crystal & symmetry & theory & remark & result \\
\hline
La$_2$AgCuO$_2$Se$_2$ & #115 & r2SCAN shifted to the HSE06 gap & - & calculated absorption threshold measured from the band-gap energy 0.06 eV; threshold energy for direct absorption of 10 per micrometer 3.17 eV; α$_{dir}$(589 nm) 0.00 per μm; limiting efficiency of a 0.5-micrometre-thick solar cell based on the direct absorption spectrum 13.2 % \\
C23H14N2 & P21 & r2SCAN+rVV10 shifted to the HSE06 gap & - & calculated absorption threshold measured from the band-gap energy 0.12 eV; threshold energy for direct absorption of 10 per micrometer 2.63 eV; α$_{dir}$(589 nm) 0.00 per μm; limiting efficiency of a 0.5-micrometre-thick solar cell based on the direct absorption spectrum 9.0 % \\
TlAgThSe$_3$ & #63 & r2SCAN+rVV10 shifted to the HSE06 gap & - & calculated absorption threshold measured from the band-gap energy 0.38 eV; threshold energy for direct absorption of 10 per micrometer 3.00 eV; α$_{dir}$(589 nm) 0.00 per μm; limiting efficiency of a 0.5-micrometre-thick solar cell based on the direct absorption spectrum 8.1 % \\
Ni$_3$P$_2$Se$_8$ & #164 & r2SCAN+rVV10 shifted to the HSE06 gap & - & calculated absorption threshold measured from the band-gap energy 0.04 eV; threshold energy for direct absorption of 10 per micrometer 1.93 eV; α$_{dir}$(589 nm) 16 per μm; limiting efficiency of a 0.5-micrometre-thick solar cell based on the direct absorption spectrum 30.6 % \\
Na3Ca2MoO6 & C2/m & r2SCAN+U shifted to the HSE06 gap & - & calculated absorption threshold measured from the band-gap energy 0.03 eV; threshold energy for direct absorption of 10 per micrometer 4.06 eV; α$_{dir}$(589 nm) 1.4 per μm; limiting efficiency of a 0.5-micrometre-thick solar cell based on the direct absorption spectrum 6.4 % \\
Sr$_3$P$_{14}$ & #14 & r2SCAN shifted to the HSE06 gap & - & calculated absorption threshold measured from the band-gap energy 0.07 eV; threshold energy for direct absorption of 10 per micrometer 2.82 eV; α$_{dir}$(589 nm) 0.00 per μm; limiting efficiency of a 0.5-micrometre-thick solar cell based on the direct absorption spectrum 10.1 % \\
CsV2MoO8 & P-1 & r2SCAN+U shifted to the HSE06 gap & - & calculated absorption threshold measured from the band-gap energy 0.09 eV; threshold energy for direct absorption of 10 per micrometer 3.04 eV; α$_{dir}$(589 nm) 1.3 per μm; limiting efficiency of a 0.5-micrometre-thick solar cell based on the direct absorption spectrum 27.1 % \\
CdTeAt & C2/m & r2SCAN shifted to the HSE06 gap+SOC & - & calculated absorption threshold measured from the band-gap energy 0.18 eV; threshold energy for direct absorption of 10 per micrometer 2.08 eV; limiting efficiency of a 0.5-micrometre-thick solar cell based on the direct absorption spectrum 26.3 % \\
K$_2$Er$_2$HfSe$_6$ & #12 & r2SCAN+rVV10 shifted to the HSE06 gap & 4f levels left out & calculated absorption threshold measured from the band-gap energy 0.86 eV; threshold energy for direct absorption of 10 per micrometer 3.28 eV; α$_{dir}$(589 nm) 0.00 per μm; limiting efficiency of a 0.5-micrometre-thick solar cell based on the direct absorption spectrum 2.3 % \\
Cu$_3$NbSeS$_3$ & #160 & r2SCAN shifted to the HSE06 gap & - & calculated absorption threshold measured from the band-gap energy 0.59 eV; threshold energy for direct absorption of 10 per micrometer 3.21 eV; α$_{dir}$(589 nm) 0.00 per μm; limiting efficiency of a 0.5-micrometre-thick solar cell based on the direct absorption spectrum 3.1 % \\
Li$_2$PbNiO$_4$ & #74 & r2SCAN+U shifted to the HSE06 gap & - & calculated absorption threshold measured from the band-gap energy 1.09 eV; threshold energy for direct absorption of 10 per micrometer 3.90 eV; α$_{dir}$(589 nm) 0.00 per μm; limiting efficiency of a 0.5-micrometre-thick solar cell based on the direct absorption spectrum 2.0 % \\
CsCd$_2$Zn$_2$As$_3$ & #99 & r2SCAN+rVV10 shifted to the HSE06 gap & - & calculated absorption threshold measured from the band-gap energy 0.85 eV; threshold energy for direct absorption of 10 per micrometer 2.17 eV; α$_{dir}$(589 nm) 9.5 per μm; limiting efficiency of a 0.5-micrometre-thick solar cell based on the direct absorption spectrum 10.5 % \\
AgPSe$_4$ & #2 & r2SCAN+rVV10 shifted to the HSE06 gap & - & calculated absorption threshold measured from the band-gap energy 0.11 eV; threshold energy for direct absorption of 10 per micrometer 1.27 eV; α$_{dir}$(589 nm) 35 per μm; limiting efficiency of a 0.5-micrometre-thick solar cell based on the direct absorption spectrum 29.0 % \\
LiPdCrO$_4$ & #74 & r2SCAN+U shifted to the HSE06 gap & - & calculated absorption threshold measured from the band-gap energy 0.47 eV; threshold energy for direct absorption of 10 per micrometer 2.90 eV; α$_{dir}$(589 nm) 0.00 per μm; limiting efficiency of a 0.5-micrometre-thick solar cell based on the direct absorption spectrum 9.1 % \\
MgHgS2 & Cm & r2SCAN shifted to the HSE06 gap & - & calculated absorption threshold measured from the band-gap energy 0.03 eV; threshold energy for direct absorption of 10 per micrometer 3.06 eV; α$_{dir}$(589 nm) 1.6 per μm; limiting efficiency of a 0.5-micrometre-thick solar cell based on the direct absorption spectrum 20.5 % \\
MnOF & #92 & r2SCAN+U shifted to the HSE06 gap & - & calculated absorption threshold measured from the band-gap energy 0.21 eV; threshold energy for direct absorption of 10 per micrometer 2.59 eV; α$_{dir}$(589 nm) 0.00 per μm; limiting efficiency of a 0.5-micrometre-thick solar cell based on the direct absorption spectrum 14.2 % \\
SrIn$_2$Se$_4$ & #66 & r2SCAN+rVV10 shifted to the HSE06 gap & - & calculated absorption threshold measured from the band-gap energy 0.15 eV; threshold energy for direct absorption of 10 per micrometer 3.30 eV; α$_{dir}$(589 nm) 0.00 per μm; limiting efficiency of a 0.5-micrometre-thick solar cell based on the direct absorption spectrum 6.8 % \\
CsCuSeBr$_6$ & #5 & r2SCAN+rVV10 shifted to the HSE06 gap & - & calculated absorption threshold measured from the band-gap energy 0.03 eV; threshold energy for direct absorption of 10 per micrometer 1.92 eV; α$_{dir}$(589 nm) 2.7 per μm; limiting efficiency of a 0.5-micrometre-thick solar cell based on the direct absorption spectrum 24.5 % \\
scandium sesquiselenide (Sc$_2$Se$_3$) & #70 & r2SCAN shifted to the HSE06 gap & - & calculated absorption threshold measured from the band-gap energy 0.85 eV; threshold energy for direct absorption of 10 per micrometer 2.64 eV; α$_{dir}$(589 nm) 0.054 per μm; limiting efficiency of a 0.5-micrometre-thick solar cell based on the direct absorption spectrum 10.3 % \\
GaGeSe & R-3m & r2SCAN+rVV10 shifted to the HSE06 gap & - & calculated absorption threshold measured from the band-gap energy 0.12 eV; threshold energy for direct absorption of 10 per micrometer 2.71 eV; α$_{dir}$(589 nm) 2.7 per μm; limiting efficiency of a 0.5-micrometre-thick solar cell based on the direct absorption spectrum 26.5 % \\
Ca$_4$SnS$_5$ & #139 & r2SCAN shifted to the HSE06 gap & - & calculated absorption threshold measured from the band-gap energy 0.00 eV; threshold energy for direct absorption of 10 per micrometer 1.74 eV; α$_{dir}$(589 nm) 16 per μm; limiting efficiency of a 0.5-micrometre-thick solar cell based on the direct absorption spectrum 25.0 % \\
Ag$_2$PbHgBr$_6$ & #146 & r2SCAN+rVV10 shifted to the HSE06 gap & - & calculated absorption threshold measured from the band-gap energy 0.32 eV; threshold energy for direct absorption of 10 per micrometer 2.75 eV; α$_{dir}$(589 nm) 0.00 per μm; limiting efficiency of a 0.5-micrometre-thick solar cell based on the direct absorption spectrum 7.8 % \\
Na$_4$CuPoO$_6$ & #15 & r2SCAN shifted to the HSE06 gap & - & calculated absorption threshold measured from the band-gap energy 0.69 eV; threshold energy for direct absorption of 10 per micrometer 3.74 eV; α$_{dir}$(589 nm) 0.00 per μm; limiting efficiency of a 0.5-micrometre-thick solar cell based on the direct absorption spectrum 4.9 % \\
Li$_2$PaRuO$_6$ & #148 & r2SCAN shifted to the HSE06 gap & - & calculated absorption threshold measured from the band-gap energy 0.35 eV; threshold energy for direct absorption of 10 per micrometer 2.94 eV; α$_{dir}$(589 nm) 0.00 per μm; limiting efficiency of a 0.5-micrometre-thick solar cell based on the direct absorption spectrum 8.2 % \\
YSbSe$_3$ & #148 & r2SCAN+rVV10 shifted to the HSE06 gap & - & calculated absorption threshold measured from the band-gap energy 0.37 eV; threshold energy for direct absorption of 10 per micrometer 2.28 eV; α$_{dir}$(589 nm) 2.8 per μm; limiting efficiency of a 0.5-micrometre-thick solar cell based on the direct absorption spectrum 19.2 % \\
TiI2Cl & Amm2 & r2SCAN+U+rVV10 shifted to the HSE06 gap & - & calculated absorption threshold measured from the band-gap energy 0.05 eV; threshold energy for direct absorption of 10 per micrometer 2.83 eV; α$_{dir}$(589 nm) 0.00 per μm; limiting efficiency of a 0.5-micrometre-thick solar cell based on the direct absorption spectrum 15.4 % \\
PbNiTeO$_6$ & #163 & r2SCAN+U shifted to the HSE06 gap & - & calculated absorption threshold measured from the band-gap energy 0.40 eV; threshold energy for direct absorption of 10 per micrometer 4.17 eV; α$_{dir}$(589 nm) 0.00 per μm; limiting efficiency of a 0.5-micrometre-thick solar cell based on the direct absorption spectrum 6.4 % \\
Ba$_2$LaMnTe$_5$ & #36 & r2SCAN+rVV10 shifted to the HSE06 gap & - & calculated absorption threshold measured from the band-gap energy 0.05 eV; threshold energy for direct absorption of 10 per micrometer 0.96 eV; limiting efficiency of a 0.5-micrometre-thick solar cell based on the direct absorption spectrum 23.1 % \\
CrZrTiO6 & P42nm & r2SCAN+U shifted to the HSE06 gap & - & calculated absorption threshold measured from the band-gap energy 0.05 eV; threshold energy for direct absorption of 10 per micrometer 2.11 eV; α$_{dir}$(589 nm) 9.9 per μm; limiting efficiency of a 0.5-micrometre-thick solar cell based on the direct absorption spectrum 26.8 % \\
K$_2$NaAlBi$_2$ & #72 & r2SCAN shifted to the HSE06 gap+SOC & - & calculated absorption threshold measured from the band-gap energy 0.25 eV; threshold energy for direct absorption of 10 per micrometer 1.58 eV; α$_{dir}$(589 nm) 26 per μm; limiting efficiency of a 0.5-micrometre-thick solar cell based on the direct absorption spectrum 16.4 % \\
LaPSe & #62 & r2SCAN+rVV10 shifted to the HSE06 gap & - & calculated absorption threshold measured from the band-gap energy 0.77 eV; threshold energy for direct absorption of 10 per micrometer 2.55 eV; α$_{dir}$(589 nm) 5.7 per μm; limiting efficiency of a 0.5-micrometre-thick solar cell based on the direct absorption spectrum 13.4 % \\
Na2Mn(CO3)(PO4) & P21/m & r2SCAN+U shifted to the HSE06 gap & - & calculated absorption threshold measured from the band-gap energy 0.34 eV; threshold energy for direct absorption of 10 per micrometer 2.70 eV; α$_{dir}$(589 nm) 0.00 per μm; limiting efficiency of a 0.5-micrometre-thick solar cell based on the direct absorption spectrum 6.5 % \\